First-principles data

* monoclinic Na$_{2}$B$_{2}$Se$_{7}$ (C2/c): r²SCAN+rVV10 static dielectric constant 10.6
* CsZn2Cl5 (P31m): r²SCAN+rVV10 static dielectric constant 5.8